Simulation summary

## NiCo2PdTe6 [R3]
DFT-r2SCAN results
computed band gap with SOC: 0.00 eV

## AuSn2Bi [Cmcm]
DFT-HSE06 results
computed band gap with SOC: 0.00 eV

## BiIn2S4 [Imma]
DFT-HSE06 results
computed band gap with SOC: 0.00 eV

## MgAuGa2 [Cmcm]
DFT-r2SCAN results
computed band gap with SOC: 0.00 eV

## NiPtPoO6 [P42nm]
r²SCAN+U results
computed band gap with SOC: 0.00 eV

## Mg6Pd5HfBr36 [C2]
DFT-HSE06 results
computed band gap with SOC: 1.88 eV

## Sn8Bi [I4/mmm]
DFT-r2SCAN results
computed band gap with SOC: 0.00 eV

## Ba2SrPd4Bi3 [P-4m2]
r²SCAN+rVV10 results
computed band gap with SOC: 0.00 eV

## ZnBi [P63/mmc]
r²SCAN+rVV10 results
computed band gap with SOC: 0.00 eV

## Ti6Nb5Pt [Immm]
DFT-r2SCAN results
computed band gap with SOC: 0.00 eV

## Au3InGaSb [P21/m]
DFT-r2SCAN results
computed band gap with SOC: 0.00 eV

## CaSn2Bi2 [R-3m]
DFT-HSE06 results
computed band gap with SOC: 0.00 eV

## ScZrTi2Bi2 [I4mm]
DFT-r2SCAN results
computed band gap with SOC: 0.00 eV

## ThTe [Pm-3m]
DFT-HSE06 results
computed band gap with SOC: 0.00 eV

## Pd4Pt2Ag [R-3m]
DFT-r2SCAN results
computed band gap with SOC: 0.00 eV

## BaHfP2 [R-3m]
DFT-r2SCAN results
computed band gap with SOC: 0.00 eV